According to r²SCAN+rVV10 shifted to the HSE06 gap, K3TaS4 in Pnma has a direct absorption onset at α = 1 μm⁻¹ of 3.94 eV, a computed absorption onset energy minus bandgap of 0.21 eV, a direct absorption onset at α = 10 μm⁻¹ of 4.03 eV, a direct absorption coefficient at 589 nm of 0.00 per μm and a limiting efficiency of a 0.5-micrometre-thick solar cell based on the direct absorption spectrum of 0.1 %.
According to r²SCAN+U+rVV10 shifted to the HSE06 gap, C6H18N2O10Te2V2 in P21/c has a direct absorption onset at α = 1 μm⁻¹ of 4.32 eV, a computed absorption onset energy minus bandgap of 0.03 eV, a direct absorption onset at α = 10 μm⁻¹ of 4.35 eV, a direct absorption coefficient at 589 nm of 0.00 per μm and a limiting efficiency of a 0.5-micrometre-thick solar cell based on the direct absorption spectrum of 0.0 %.
According to r²SCAN+rVV10 shifted to the HSE06 gap, KLi2LaBr6 in R3 has a direct absorption onset at α = 1 μm⁻¹ of 5.59 eV, a computed absorption onset energy minus bandgap of 0.06 eV, a direct absorption onset at α = 10 μm⁻¹ of 5.66 eV, a direct absorption coefficient at 589 nm of 0.00 per μm and a limiting efficiency of a 0.5-micrometre-thick solar cell based on the direct absorption spectrum of 0.0 %.
At the r²SCAN+U shifted to the HSE06 gap level, Tl3VF6 in R-3m shows a direct absorption onset at α = 1 μm⁻¹ of 5.42 eV, a computed absorption onset energy minus bandgap of 1.84 eV, a direct absorption onset at α = 10 μm⁻¹ of 6.68 eV, a direct absorption coefficient at 589 nm of 0.00 per μm and a limiting efficiency of a 0.5-micrometre-thick solar cell based on the direct absorption spectrum of 0.1 %.
According to r²SCAN shifted to the HSE06 gap, SrSnSi3O9 in P-6c2 has a direct absorption onset at α = 1 μm⁻¹ of 6.88 eV, a computed absorption onset energy minus bandgap of 1.15 eV, a direct absorption onset at α = 10 μm⁻¹ of 7.33 eV, a direct absorption coefficient at 589 nm of 0.00 per μm and a limiting efficiency of a 0.5-micrometre-thick solar cell based on the direct absorption spectrum of 0.0 %.
According to r²SCAN+U+rVV10 shifted to the HSE06 gap, KMgVCl6 in C2/c has a direct absorption onset at α = 1 μm⁻¹ of 3.09 eV, a computed absorption onset energy minus bandgap of 0.09 eV, a direct absorption onset at α = 10 μm⁻¹ of 4.62 eV, a direct absorption coefficient at 589 nm of 0.00 per μm and a limiting efficiency of a 0.5-micrometre-thick solar cell based on the direct absorption spectrum of 1.4 %.
According to r²SCAN shifted to the HSE06 gap, NaZnPO4 in I-4 has a direct absorption onset at α = 1 μm⁻¹ of 6.64 eV, a computed absorption onset energy minus bandgap of 0.64 eV, a direct absorption onset at α = 10 μm⁻¹ of 7.43 eV, a direct absorption coefficient at 589 nm of 0.00 per μm and a limiting efficiency of a 0.5-micrometre-thick solar cell based on the direct absorption spectrum of 0.0 %.
According to r²SCAN+rVV10 shifted to the HSE06 gap, C8H16N2O12Se2V2 in P-1 has a direct absorption onset at α = 1 μm⁻¹ of 3.68 eV, a computed absorption onset energy minus bandgap of 0.00 eV, a direct absorption onset at α = 10 μm⁻¹ of 3.69 eV, a direct absorption coefficient at 589 nm of 0.00 per μm and a limiting efficiency of a 0.5-micrometre-thick solar cell based on the direct absorption spectrum of 0.5 %.
According to r²SCAN+rVV10 shifted to the HSE06 gap, C15H11IO4 in P-1 has a direct absorption onset at α = 1 μm⁻¹ of 3.70 eV, a computed absorption onset energy minus bandgap of 0.03 eV, a direct absorption onset at α = 10 μm⁻¹ of 3.93 eV, a direct absorption coefficient at 589 nm of 0.00 per μm and a limiting efficiency of a 0.5-micrometre-thick solar cell based on the direct absorption spectrum of 0.6 %.
At the r²SCAN shifted to the HSE06 gap level, CeMg2TiN4 in Pmn21 shows a direct absorption onset at α = 1 μm⁻¹ of 2.93 eV, a computed absorption onset energy minus bandgap of 0.17 eV, a direct absorption onset at α = 10 μm⁻¹ of 3.07 eV, a direct absorption coefficient at 589 nm of 0.00 per μm and a limiting efficiency of a 0.5-micrometre-thick solar cell based on the direct absorption spectrum of 5.4 %.
At the r²SCAN+rVV10 shifted to the HSE06 gap level, CsTlMgBr6 in P312 shows a direct absorption onset at α = 1 μm⁻¹ of 2.83 eV, a computed absorption onset energy minus bandgap of 0.05 eV, a direct absorption onset at α = 10 μm⁻¹ of 3.07 eV, a direct absorption coefficient at 589 nm of 0.00 per μm and a limiting efficiency of a 0.5-micrometre-thick solar cell based on the direct absorption spectrum of 6.6 %.
At the r²SCAN+U shifted to the HSE06 gap level, Fe2(SeO4)3 in R-3 shows a direct absorption onset at α = 1 μm⁻¹ of 4.01 eV, a computed absorption onset energy minus bandgap of 0.05 eV, a direct absorption onset at α = 10 μm⁻¹ of 4.15 eV, a direct absorption coefficient at 589 nm of 0.00 per μm and a limiting efficiency of a 0.5-micrometre-thick solar cell based on the direct absorption spectrum of 0.0 %.